Calculated properties

Task: estimate the r2SCAN result for Y₇LuO₁₂ in I2₁2₁2₁, no. 24.
Answer: ⟨q_Bader⟩(Lu) 2.18 e, ⟨q_Bader⟩(Y) 2.21 e and ⟨q_Bader⟩(O) -1.47 e

Task: estimate the HSE06 result for the (001) surface of pentahydroborite (CaB₂O(OH)₆·2H₂O) (outermost layer H, subsurface H, O (out of OH), H, H (out of OH) and O, from the bulk band edges).
Answer: E_vac − E_VBM 7.39 eV

Task: estimate the PBEsol result for Lu2Cl3I3 in P-6 (on the lattice of La2Cl3I3).
Answer: average nearest-neighbour interatomic distance 3.014 Å and average distance from the Lu site to its 9 nearest neighbors 3.074 Å

Q: What does PBEsol give for Zr3Co4Si4 in Immm (-1.6% biaxial strain in the (001) plane)?
A: The mean atomic volume is 13.5 Å^3/atom.

Task: estimate the r2SCAN result for In₃AuNa₃O₈ in C2/m, no. 12.
Answer: energy above the convex hull 67 meV per atom, crystal binding energy relative to isolated atoms 3.93 eV per atom, theoretical density 6.22 g/cm³ and SOC-corrected formation energy -1.495 eV per atom

Q: What does r2SCAN+U give for Rb2UCl5 in Pnma?
A: The energy separation to the next valence band of the same spin is 0.00 eV and the energy separation between the spin-up and spin-down valence-band maxima is 2.98 eV.

Task: estimate the LDA (VWN) result for PdTi₅ in Cmmm, no. 65 (+3% uniaxial deformation along [100], cell otherwise fixed).
Answer: N(E) within ~0.2 eV of E_F 1.548 states/eV per atom

Q: What does r2SCAN give for orthorhombic iron diselenide?
A: The ε_s is 23.1.

Q: What does HSE06 + spin-orbit coupling give for electrons in Cu2GaBS4 in I-4?
A: The largest ratio of power factor to scattering time at 300 K is 15 ×10¹⁰ W/(m K² s), the largest ratio of power factor to scattering time at 600 K is 44 ×10¹⁰ W/(m K² s) and the largest ratio of power factor to scattering time at 900 K is 72 ×10¹⁰ W/(m K² s).

Task: estimate the r2SCAN+rVV10 result for ScNaRb₂Br₆ in I4/m, no. 87.
Answer: ΔE_f -1.98 eV per atom

Task: estimate the HSE06 result for MgCs₂Br₄ (100) in I4/mmm, no. 139 (film thickness 5.4 Å).
Answer: E_vac − E_VBM 6.33 eV

Q: What does r2SCAN+rVV10 give for Pu₂NBr₃ in C2/m, no. 12?
A: The net spin moment is 1.67 Bohr magnetons per atom.

Task: estimate the r2SCAN + spin-orbit coupling result for Rh2CrGe in I4/mmm.
Answer: magnetic anisotropy constant K -2.78 MJ/m³ and magneto-crystalline anisotropy energy E_MCA -0.94 meV per magnetic atom

Task: estimate the r2SCAN+rVV10 result for Sn₃AsSe₆ in P2₁/m, no. 11.
Answer: N_5s(E_F) of Sn in states/(eV·Sn atom) 0.26, N_5p(E_F) of Sn in states/(eV·Sn atom) 0.085, N_4s(E_F) of As in states/(eV·As atom) 0.056, N_4p(E_F) of As in states/(eV·As atom) 0.17 and N_4p(E_F) of Se in states/(eV·Se atom) 0.29

Q: What does r2SCAN+rVV10 give for Ca(100) (Fm3̄m)/LaMg₂(100) (Fd3̄m)?
A: The work of separation W_sep is 1.22 J/m², the minimum distance across the interface d_min is 3.10 Å and the Φ(Ca) − Φ(LaMg₂) is -0.47 eV.

Task: estimate the PBEsol result for ZrVO4 in Pc.
Answer: N(E) within ~0.4 eV of E_F 0.345 states/eV per atom, electron spin polarization in an energy window around E_F 93.81 % and maximum spin magnetic moment on a single atom 0.812 μB

Task: estimate the r2SCAN+rVV10 result for Ta₅N₆(0001) (P6₃/mcm)/GeO₂(101) (P4₂/mnm).
Answer: minimum distance across the interface d_min 1.90 Å

Task: estimate the r2SCAN+rVV10 result for Au₂SeS in Cm, no. 8.
Answer: m_dh* 1.0 m₀, N_v at 300 K 2.7e+19 cm^-3 and ΔE(VB1–VB2) 0.59 eV

Task: estimate the r2SCAN result for Al₂Cu₉Zr₃ in Immm, no. 71.
Answer: ε_1 at 633 nm -5.0 and dielectric loss factor ε″ at 633 nm wavelength 17

Task: estimate the r2SCAN result for NiK₂S₂ in Immm, no. 71.
Answer: m_e*[100] 0.51 m₀, electron mass parallel to the b-axis 0.91 m₀ and m_e* along c 36 m₀

Q: What does r2SCAN give for PtCeSi₂ in Cmcm, no. 63?
A: The ⟨q_Bader⟩(Ce) is 1.54 e, the ⟨q_Bader⟩(Pt) is -2.05 e and the ⟨q_Bader⟩(Si) is 0.25 e.

Q: What does r2SCAN give for Pt₆NiMn₂ in Fmmm, no. 69?
A: The C44 is 102 GPa, the C55 is 139 GPa and the C66 is 101 GPa.

Task: estimate the r2SCAN+U result for InAlCr2O6 in R3 (at 300 K).
Answer: frequency at which the normalised accumulated lattice thermal conductivity reaches 50% 78 cm^-1 and frequency at which the normalised accumulated lattice thermal conductivity reaches 90% 238 cm^-1

Task: estimate the r2SCAN result for InPd₁₄Te in P4/mmm, no. 123.
Answer: electronic density of states at the Fermi level N(E_F) 0.86 per eV per atom

Task: estimate the r2SCAN+rVV10 result for AuAsO₂ in C2, no. 5 (at a temperature of 300 K).
Answer: frequency ω at which the normalized cumulative κ_L of 100 nm grains reaches 50% 45 cm^-1 and frequency ω at which the normalized cumulative κ_L of 100 nm grains reaches 90% 182 cm^-1

Task: estimate the r2SCAN result for SnCuY₂ in P2₁/m, no. 11.
Answer: plasma frequency 2.21 eV, root-mean-square Fermi velocity 3.24 ×10⁵ m/s, ρ·λ 35.2 ×10⁻¹⁶ Ω m², smallest intraband plasma frequency 1.97 eV, max. plasma freq. 2.37 eV and ρλ along the most favorable axis 29.4 ×10⁻¹⁶ Ω m²

Q: What does PET-OMat-S (machine-learned potential) give for Zn₂Pt₃V in P4/mmm, no. 123?
A: The single-crystal elastic constant C44 is 81.56 GPa, the Poisson's ratio ν_H in the Hill approximation is 0.324, the longitudinal sound velocity v_l (polycrystalline) is 4.404 km s⁻¹, the v_t (polycrystal) is 2.249 km s⁻¹ and the θ_D from the mean sound velocity is 307.4 K.

Q: What does r2SCAN give for HfTiAl6 in P4/mmm?
A: The Ti quadrupolar coupling magnitude is 0.426 MHz and the max. NQR freq. (Ti) is 0.091 MHz.

Q: What does PBEsol give for GeIn₂S₂Te₂ in R3m, no. 160 (remark: doubtful: it includes the strain energy of another functional's geometry)?
A: The ΔE_f is -0.29 eV per atom.

Q: What does r2SCAN give for InPtTe in Pca2₁, no. 29?
A: The ⟨q_Bader⟩(Pt) is -0.82 e, the ⟨q_Bader⟩(In) is 0.76 e and the ⟨q_Bader⟩(Te) is 0.06 e.

Q: What does r2SCAN give for TaMgBaN₃ in Cmcm, no. 63?
A: The α_e is 1.32, the E_b (electron polaron) is 80 meV, the electron-polaron mass m_pol is 0.62 m₀ and the average ħω_LO is 61 meV.

Task: estimate the GFN1-xTB (tight binding) result for Mo₂TaZrS₈ in Pmm2, no. 25 ((010)-plane biaxial strain: +2%) (remark: doubtful: it relaxed to a cell whose proportions differ from the given one's by over 8%).
Answer: N(E) within ~0.4 eV of E_F 0.629 states/eV per atom, E_strained − E_unstrained 7.746 meV per atom and mean in-plane stress (negative in compression) 3.236 GPa